1. In2GaAlN4 (Cm): PET-OMat-S (machine-learned potential) unit cell volume 214.9 Å³, number of formula units Z 2